DFT results

compound  symmetry  system  theory  result  expt.
ordered AlP₀.₅As₀.₅  No. 160  -0.5% biaxial strain in the (0001) plane  PBEsol  static dielectric constant ε_0 11  -
ThPt  No. 62  -  r2SCAN  magnetization M 0.0 Bohr magnetons per atom  -
Rb₂IrAs₂  No. 38  -  r2SCAN  highest magnetic moment on any atom 0.37 μB; saturation magnetisation μ_0M_s 0.00 T; energy change from FM to the most stable non-FM ordering -6 meV per magnetic atom  -
Cu₂In₂SiS₆  No. 9  -  HSE06  calculated E_g (direct) 1.80 eV; calculated density 4.11 g/cc  Cu2In2SiS6 (monoclinic): density 4.2342 g/cm³ (X-ray density)
ordered ZrSb₀.₅P₀.₅  No. 194  -  phonons alone in r2SCAN, at 300 K  r2SCAN electron mean free path at 300 K 14.2 nm  -
fcc Ca  -  -  PBEsol  dimensionless electron–phonon coupling λ_el-ph 0.151; electron MFP at 300 K 15.84 nm  -
LiCoPdF₆  No. 163  -  HSE06  E_g (HSE06) 4.04 eV  -
TiTcSb  No. 139  -  r2SCAN  ω_log (r2SCAN) 17.3 meV; λ_L (clean limit) 74 nm; ξ_0 (clean limit, r2SCAN) 129 nm; spread of SC gap Δ(k) over the FS, r2SCAN 60 %; r2SCAN product λ⟨ω²⟩ of EPC constant and mean square phonon frequency 217 meV²  -